* SnPb3Te4 [Pm-3m]: rVV10+SOC cell volume (8 atoms) 282.1 Å³, volume per atom 35.26 Å³
* Si2S3O [C2]: PBEsol cell volume (Z = 2) 241.7 Å³, volume per atom 20.14 Å³
* BaPb3-type yttrium trialuminide: r²SCAN cell volume (hexagonal axes) 698.7 Å³, number of formula units Z 9
* Ca2ThS3 [P-3m1]: r²SCAN cell volume 278.2 Å³, number of formula units Z 2
* TiCoAs [Pnma]: PBE cell volume 163.1 Å³, number of atoms in the cell 12, volume per atom 13.59 Å³
* Mg6TeSe5 [C2/m]: PBEsol cell volume 507.4 Å³, number of atoms in the cell 24
* ZnCd3Sb8 [P1]: PBEsol cell volume 406.1 Å³, number of formula units Z 1
* Ba12Zn11PdZr2S28 [Fmm2]: HSEsol cell volume 5128 Å³, number of formula units Z 4
* Ag3Sb [Pmm2]: SevenNet-l3i5 (machine-learned potential) cell volume 81.34 Å³, number of atoms in the cell 4
* zinc-blende tungsten monocarbide: RPBE cell volume (8 atoms) 105.3 Å³
* La2SnS5 [Pbam]: r²SCAN+rVV10 cell volume 359.7 Å³, number of atoms in the cell 16
* Ga3Ge2 [P21/m]: r²SCAN cell volume (80 atoms) 1699 Å³
* Ca16YCu31O64 [P1]: r²SCAN+U cell volume (112 atoms) 1235 Å³, volume per atom 11.03 Å³
* GdC2 [I4/mmm]: PBEsol cell volume (Z = 2) 83.70 Å³
* VSnS4 [P3m1]: PBE+D3(BJ) cell volume 119.1 Å³, number of formula units Z 1
* LiScN2I2 [P21/c]: PBEsol cell volume 324.5 Å³, number of formula units Z 2
* YCuPbS3 [P21/m]: HSE06 cell volume 260.6 Å³, number of atoms in the cell 12, volume per atom 21.72 Å³
* CsCuS6 [P-1]: PBE0 cell volume 903.0 Å³, number of atoms in the cell 32
* Sr2SnO4 [Pbam]: r²SCAN+rVV10 cell volume (14 atoms) 205.1 Å³
* CuAgZn6 [P-6m2]: r²SCAN cell volume 111.9 Å³, number of atoms in the cell 8
* La2Zr2O7 (lanthanum zirconium oxide) [C2/m]: PBEsol cell volume 393.6 Å³, number of atoms in the cell 22
* TiGe2O6 [C2]: SevenNet-l3i5 (machine-learned potential) cell volume (18 atoms) 294.3 Å³
* beta-cristobalite silicon dioxide [I-42d]: Vashishta (force field) cell volume (12 atoms) 174.1 Å³, volume per atom 14.51 Å³
* RePt3 [P63/mmc]: MS1 cell volume 117.2 Å³, number of formula units Z 2
* Ta5NbC2N [P1]: PBE cell volume 124.1 Å³, number of atoms in the cell 9, volume per atom 13.79 Å³
* NaCu2SiO4 [I-42m]: r²SCAN cell volume 171.7 Å³, number of formula units Z 2
* Ti2Ru3RhSi2 [Pn-3m]: r²SCAN cell volume (Z = 2) 213.6 Å³
* KHg2 [Imma]: r²SCAN cell volume 380.9 Å³, number of atoms in the cell 12
* TaRu3 [P63/mmc]: r²SCAN cell volume 116.2 Å³, number of atoms in the cell 8, volume per atom 14.53 Å³
* Hf3ZnCd2Ga6 [C2/m]: PBEsol cell volume (24 atoms) 409.1 Å³
* HfW2TiO8 [Cmmm]: PBEsol cell volume (24 atoms) 270.4 Å³
* ZnGaAsS [R3m]: HSE06+D3 cell volume (hexagonal axes, 12 atoms) 248.9 Å³, volume per atom 20.74 Å³